{"formula": "trigonal PbRu2O6", "sg": "P-31m", "xc": "SevenNet-l3i5 (machine-learned potential)", "min. optical phonon freq. at Γ (imag. as negative) [1/cm]": 73.38}
{"formula": "monoclinic Ca2MgAsClI2", "sg": "Pm", "xc": "HSE06", "min. optical phonon freq. at Γ (imag. as negative) [1/cm]": 16.47}